NiSi<sub>2</sub>(110)/BaO(100)
functional: r2SCAN+rVV10
shortest interfacial contact distance: 3.39 angstrom
interface dipole barrier: 1.39 eV

TiSi<sub>2</sub>(010) (Cmcm)/TmOI(001)
functional: r2SCAN+rVV10
shortest interfacial contact distance: 3.13 angstrom
interface dipole barrier: 0.74 eV

Nb(110)/ZnSnO<sub>3</sub>(11-20)
functional: r2SCAN+rVV10
shortest interfacial contact distance: 2.06 angstrom
interface dipole barrier: -0.66 eV

Pm-3m ThTe(100) on I4/mmm Sr2TiO4(001)
functional: r2SCAN+rVV10
shortest interfacial contact distance: 2.20 angstrom
interface dipole barrier: 2.85 eV

CuSe<sub>2</sub>(010)/MgGeN<sub>2</sub>(010)
functional: r2SCAN+rVV10
shortest interfacial contact distance: 1.88 angstrom
interface dipole barrier: 1.40 eV

Na(110)/CdCN<sub>2</sub>(01-12)
functional: r2SCAN+rVV10
shortest interfacial contact distance: 2.41 angstrom
interface dipole barrier: -0.375 eV

Fm-3m Pt(110) on I-42d CuInS2(110)
functional: r2SCAN+rVV10
shortest interfacial contact distance: 2.28 angstrom
interface dipole barrier: 0.69 eV

HfH<sub>2</sub>(101)/tetragonal BaTiO<sub>3</sub>(100)
functional: r2SCAN+rVV10
shortest interfacial contact distance: 2.01 angstrom
interface dipole barrier: -0.44 eV

Ta<sub>2</sub>C(01-11)/SrHfO<sub>3</sub>(010)
functional: r2SCAN+rVV10
shortest interfacial contact distance: 2.03 angstrom
interface dipole barrier: 1.81 eV

Mo(110)/Gd<sub>3</sub>NbO<sub>7</sub>(100)
functional: r2SCAN+rVV10
shortest interfacial contact distance: 2.09 angstrom
interface dipole barrier: 1.72 eV

TiTe<sub>2</sub>(0001)/Ga<sub>2</sub>AsP(100) [zincblende (110)]
functional: r2SCAN+rVV10
shortest interfacial contact distance: 3.25 angstrom
interface dipole barrier: 0.04 eV

AlB<sub>2</sub>(0001)/Zr<sub>3</sub>GeO<sub>8</sub>(101), fit 2
functional: r2SCAN+rVV10
shortest interfacial contact distance: 1.84 angstrom
interface dipole barrier: 1.63 eV

I41md NbP(001) on P63/mmc RhTe(10-10)
functional: r2SCAN+rVV10
shortest interfacial contact distance: 2.48 angstrom

MnAl(001)/cubic CdS(100)
functional: r2SCAN+rVV10
shortest interfacial contact distance: 2.27 angstrom
interface dipole barrier: -0.91 eV

Cmcm Hf3AlN(010) on Fm-3m CaO(100)
functional: r2SCAN+rVV10
shortest interfacial contact distance: 2.21 angstrom
interface dipole barrier: 3.82 eV

TiAl<sub>3</sub>(112)/triclinic HfZrO<sub>4</sub>(001) [baddeleyite (001)]
functional: r2SCAN+rVV10
shortest interfacial contact distance: 1.98 angstrom
interface dipole barrier: 0.21 eV